Calculated properties

1. ZrWMoN2 [Cc]: PBEsol+DMFT coefficient of the T-linear term in the electronic heat capacity 4.630 mJ/(mol K²)
2. La2NiCu5 [Cmcm]: DFT (r2SCAN) energy above the ground-state hull 69 meV atom⁻¹, energy of cohesion 4.12 eV per atom, density of states at the Fermi energy 0.51 per eV per atom, Sommerfeld parameter γ from the bare DOS at EF 9.68 mJ/(mol K²), theoretical density 7.63 g cm⁻³
3. TaVC [P3m1]: PBEsol+DMFT at 600 K with a fixed double counting magnetic-ion character at the poorer band edge in DMFT, set to 0 if gapless or if a wide band determines the gap 0.00 %, electronic heat capacity coefficient by DMFT 2.4 mJ/(mol K²)
4. La2AuGa [P4/mmm]: DFT (r2SCAN) energy above the ground-state hull 66 meV atom⁻¹, energy of cohesion 4.26 eV per atom, density of states at the Fermi energy 0.79 per eV per atom, Sommerfeld parameter γ from the bare DOS at EF 7.40 mJ/(mol K²), theoretical density 8.42 g cm⁻³, DFT+SOC formation energy -0.734 eV per atom
5. Ge2Se3S [Cm]: r2SCAN+rVV10 heat capacity Cv at 50 K 54.6 J/(mol K), heat capacity Cv at 100 K 91.8 J/(mol K), heat capacity Cv at 200 K 126.6 J/(mol K), heat capacity Cv at 298 K 138.0 J/(mol K), heat capacity Cv at 600 K 146.4 J/(mol K), heat capacity Cv at 1000 K 148.8 J/(mol K)
6. ScNi4As2 [P42/mnm]: PBEsol+DMFT coefficient of the T-linear term in the electronic heat capacity 12.341 mJ/(mol K²)
7. TmB2C2 [P4/mbm]: r2SCAN, quasi-harmonic to first order, at constant pressure, with the electrons' part, if any CP (r²SCAN, T = 300 K) 72.5 J/(mol K)
8. W2Rh3Ir3 [Amm2]: DFT (r2SCAN) energy above the ground-state hull 0.0 meV atom⁻¹, energy of cohesion 7.04 eV per atom, density of states at the Fermi energy 0.63 per eV per atom, Sommerfeld parameter γ from the bare DOS at EF 12.00 mJ/(mol K²), theoretical density 18.26 g cm⁻³, DFT+SOC formation energy -0.333 eV per atom
9. CuSi2P3 [Cc]: DFT (r2SCAN) heat capacity Cv at 50 K 18.0 J/(mol K), heat capacity Cv at 100 K 51.6 J/(mol K), heat capacity Cv at 200 K 100.2 J/(mol K), heat capacity Cv at 298 K 122.4 J/(mol K), heat capacity Cv at 600 K 142.2 J/(mol K), heat capacity Cv at 1000 K 147.0 J/(mol K)
10. Ca4Ga2Sn5 [P2/m]: DFT (r2SCAN) energy above the ground-state hull 55 meV atom⁻¹, energy of cohesion 3.31 eV per atom, density of states at the Fermi energy 0.27 per eV per atom, Sommerfeld parameter γ from the bare DOS at EF 7.0 mJ/(mol K²), theoretical density 4.88 g cm⁻³, DFT+SOC formation energy -0.557 eV per atom
11. Ba2Au4Sn3Sb [P-4m2]: DFT (r2SCAN) energy above the ground-state hull 29 meV atom⁻¹, energy of cohesion 3.65 eV per atom, density of states at the Fermi energy 0.45 per eV per atom, Sommerfeld parameter γ from the bare DOS at EF 10.5 mJ/(mol K²), theoretical density 9.64 g cm⁻³, DFT+SOC formation energy -0.647 eV per atom
12. La6Mg23 [Fm-3m]: DFT (r2SCAN) energy above the ground-state hull 22 meV atom⁻¹, energy of cohesion 2.28 eV per atom, density of states at the Fermi energy 0.74 per eV per atom, Sommerfeld parameter γ from the bare DOS at EF 50.8 mJ/(mol K²), theoretical density 2.98 g cm⁻³